Computed values

DFT-r2SCAN predicts that Sn2Ge [Fm-3m] has a ρ of 6.220 g/cm^3, an average nearest-neighbor distance of 2.996 angstrom, a unit cell dimension a of 6.918 angstrom and a mean distance between the tin site and the 4 closest atoms of 2.996 angstrom.
DFT-r2SCAN predicts that Ag2Mo3Te3O16 [C2] has a ρ of 5.54 g/cm^3.
DFT-r2SCAN gives orthorhombic Ga2ZnRh6Hf3 [#71] a ρ of 12.33 g/cm^3, an average nearest-neighbor distance of 2.699 angstrom, a unit cell dimension a of 4.458 angstrom, a cell parameter along the b axis of 6.135 angstrom, a unit-cell edge length c of 13.37 angstrom and an avg. distance from Zn to its 8 NNs of 2.716 angstrom.
r2SCAN+rVV10 predicts that amorphous SiBaOxNy (Si:Ba = 73:27, O:N = 89:11) (remark: a learned potential made the glass) has a mass density of 3.500 g/cm^3, a modulus of elasticity in tension of 64.122 GPa, a mean coordination of the cations of 4.928, an average bond distance of 2.136 angstrom and an energy of formation from the elements of -2.876 eV per atom.
r2SCAN+rVV10 predicts that amorphous Sb0.15Te0.1Se0.75 (remark: a learned potential made the glass) has a mass density of 4.82 g/cm^3.
DFT-r2SCAN predicts that orthorhombic Ga3Ba2Ge [#69] has a ρ of 5.44 g/cm^3, an E_compound − E_competing phases of -11 meV atom⁻¹, a cohesive energy of 3.38 eV per atom and a N(E_F) of 0.33 per eV per atom.
DFT-r2SCAN gives monoclinic Pd7Fe5Se8 [#6] a ρ of 8.28 g/cm^3, an E_compound − E_competing phases of 104 meV atom⁻¹, a cohesive energy of 3.86 eV per atom and a N(E_F) of 0.47 per eV per atom.
r2SCAN+U gives Ni2HfO5 [P-1] a ρ of 6.70 g/cm^3.
DFT-r2SCAN predicts that La5Ni2As [P21/c] has a ρ of 6.77 g/cm^3, an E_compound − E_competing phases of 39 meV atom⁻¹, a cohesive energy of 4.56 eV per atom and a N(E_F) of 0.83 per eV per atom.
DFT-r2SCAN predicts that trigonal Sn7In2 [#162] has a ρ of 7.20 g/cm^3.
DFT-r2SCAN gives tetragonal CuZnYSi2 [#119] a ρ of 5.593 g/cm^3, an average nearest-neighbor distance of 2.513 angstrom, a unit cell dimension a of 4.013 angstrom, a unit-cell edge length c of 10.10 angstrom and a mean distance between the zinc site and the 4 closest atoms of 2.427 angstrom.
DFT-r2SCAN gives La3Y2Mg3 [Immm] a ρ of 4.34 g/cm^3.
r2SCAN+rVV10 gives amorphous Si0.5Ba0.25P0.25O1.875 (remark: a learned potential made the glass) a mass density of 3.30 g/cm^3.
DFT-r2SCAN gives rhombohedral VSr4O6 [#167] a ρ of 5.16 g/cm^3 and a cohesive energy of 5.59 eV per atom.
DFT-r2SCAN predicts that tetragonal CdSr4O5 [#87] has a ρ of 5.54 g/cm^3, an E_compound − E_competing phases of 19 meV atom⁻¹ and a cohesive energy of 4.86 eV per atom.
r2SCAN+rVV10 gives amorphous Al0.85Y0.15O1.5 (remark: a learned potential made the glass) a mass density of 3.55 g/cm^3.
r2SCAN+rVV10 gives amorphous Al0.73Hf0.2Y0.07O1.6 (remark: a learned potential made the glass) a mass density of 4.87 g/cm^3.
DFT-r2SCAN predicts that VNi6Ge [P4/mmm] has a ρ of 8.98 g/cm^3, an E_compound − E_competing phases of 53 meV atom⁻¹, a cohesive energy of 4.74 eV per atom and a N(E_F) of 0.92 per eV per atom.
DFT-r2SCAN gives Fe5In3Si2 [Cmcm] a ρ of 7.38 g/cm^3, an E_compound − E_competing phases of 162 meV atom⁻¹, a cohesive energy of 3.98 eV per atom and a N(E_F) of 0.41 per eV per atom.
r2SCAN+rVV10 gives tetragonal Al2GeSb2 [#111] a ρ of 4.41 g/cm^3, an E_compound − E_competing phases of 28 meV atom⁻¹ and a cohesive energy of 3.59 eV per atom.
DFT-r2SCAN predicts that MnScN2 [P4/mmm] has a ρ of 5.10 g/cm^3, an E_compound − E_competing phases of 47 meV atom⁻¹, a cohesive energy of 5.54 eV per atom and a N(E_F) of 0.14 per eV per atom.
DFT-r2SCAN predicts that Sm2BiTe [R-3m] has a ρ of 8.26 g/cm^3, an E_compound − E_competing phases of 4 meV atom⁻¹ and a N(E_F) of 0.40 per eV per atom.
r2SCAN+rVV10 predicts that triclinic ZrRh2S5 [#2] has a ρ of 5.36 g/cm^3, an E_compound − E_competing phases of 138 meV atom⁻¹ and a cohesive energy of 5.07 eV per atom.
DFT-r2SCAN gives hexagonal Sn2CSi [#187] a ρ of 5.345 g/cm^3, an average nearest-neighbor distance of 2.266 angstrom, a unit cell dimension a of 3.903 angstrom, a unit-cell edge length c of 13.07 angstrom and a mean distance between the carbon site and the 4 closest atoms of 2.309 angstrom.